First-principles data

Sr2Pd6As (space group C2/m) by DFT-r2SCAN => enthalpy of formation -0.60 eV atom⁻¹
CaYIr2Ga (space group Imm2) by OFR2 => enthalpy of formation -0.75 eV atom⁻¹
CrP5O15 (space group Pc) by r²SCAN+U+rVV10 => enthalpy of formation -2.09 eV atom⁻¹
Cs2KRhOF5 (space group I4mm) by DFT-r2SCAN => enthalpy of formation -2.40 eV atom⁻¹